## hexagonal Sr$_2$PdAuAs$_2$ in P-6m2
r²SCAN results
median phonon energy weighted by contribution to the resistivity at 77 K: 9.7 meV